Calculated properties

* Ru2HfAl (P4/mmm): r2SCAN unit-cell volume 60.32 Å³, number of atoms in the cell 4
* CdMgAl3GaO8 (R3m): LDA volume of the conventional unit cell (hexagonal axes) 421.4 Å³, number of formula units Z 3